With PBEsol+DMFT, we obtain for C<sub>6</sub>Ta<sub>3</sub>Ti<sub>2</sub>W (P-3m1) an electronic heat capacity coefficient γ of 12.61 mJ/(mol K²).

Calculations on FeSn<sub>4</sub> (P4/mcc) with PBEsol+DMFT yield an electronic heat capacity coefficient γ of 6.775 mJ/(mol K²).

With PBEsol+DMFT, we obtain for Zr2RhZn (Fm-3m) an electronic heat capacity coefficient γ of 10.872 mJ/(mol K²).

With PBEsol+DMFT, we obtain for CoNi<sub>6</sub>Pt (P-6m2) an electronic heat capacity coefficient γ of 183.84 mJ/(mol K²).